[r²SCAN] Ba-Ir-Cu-Al compound BaIrCuAl₅ (space group No. 44): ħω_max = 53 meV